Calculated properties

CeO₄ScSr (No. 36) / r2SCAN+U shifted to the HSE06 gap / threshold energy for direct absorption of 1 per micrometer: 3.99 eV / calculated absorption onset relative to the band gap: 0.06 eV / threshold energy for direct absorption of 10 per micrometer: 6.38 eV / direct contribution to the absorption coefficient at 589 nm: 0.00 per μm / ideal solar cell efficiency for a 0.5 μm thick absorber with direct absorption only: 0.0 %
GeS₃Zn (No. 8) / r2SCAN+D4 / modulus of elasticity in shear: 25 GPa / Young modulus: 62 GPa
BiCs₂PSr₂ (No. 99), +3% biaxial strain in the (100) plane, other dimensions held / LDA (VWN) / calculated band gap: 0.58 eV
AlBa₂InPt₆ (No. 166) / r2SCAN / ω_p: 2.26 eV / v_F,rms: 4.99 ×10⁵ m/s / product of electrical resistivity ρ and carrier mean free path λ: 51.4 ×10⁻¹⁶ Ω m² / lowest free-carrier plasma energy: 1.05 eV / largest principal plasma frequency: 2.67 eV / product of resistivity and electron mean free path along the most favourable axis: 38.2 ×10⁻¹⁶ Ω m²
TiRu(100) (Pm-3m) deposited on KPrTe₂(10-14) (R-3m) / r2SCAN+rVV10 with HSE06 band edges (remark: this method failed a lab check: a barrier's change between two metals on one substrate; 4f levels left out) / E_c − E_F at the interface: 0.45 eV / E_F − E_v at the interface: 1.15 eV
Ca₃P₄Sr₂ (No. 14) / r2SCAN / mean Bader charge on strontium atoms: 1.40 e / mean Bader charge on calcium atoms: 1.40 e / mean Bader charge on phosphorus atoms: -1.75 e
KBaAuS2 (P2/c) / r2SCAN+rVV10 shifted to the HSE06 gap / n_c(589 nm): 2.09 / refractive index along the b axis at 589 nm: 2.26 / index of refraction for 589 nm light polarized perpendicular to the bc-plane: 2.37
Ca₂ScY (No. 99) / r2SCAN / magnetization: 0.068 T / spin polarization P at the Fermi energy: -37 %
Sn3InO (Pm-3m) / SevenNet-l3i5 (machine-learned potential) / atomic volume: 23.3 Å³ per atom
Ni₃Sn₄(20-1) (C2/m) deposited on lithium antimonide (111) (Fm-3m) / r2SCAN+rVV10 with HSE06 band edges (remark: this method failed a lab check: a barrier's change between two metals on one substrate) / E_c − E_F at the interface: 0.66 eV / E_F − E_v at the interface: 0.37 eV
CaO₆Rh₂Te (No. 146) / r2SCAN shifted to the HSE06 gap / calculated absorption onset relative to the band gap: 0.55 eV / threshold energy for direct absorption of 10 per micrometer: 2.68 eV / direct contribution to the absorption coefficient at 589 nm: 0.00 per μm / ideal solar cell efficiency for a 0.5 μm thick absorber with direct absorption only: 9.2 %
Al₂NiY (No. 63) / PBE+D3 / a-axis length: 4.023 Å / b lattice parameter: 10.100 Å / lattice parameter c: 6.794 Å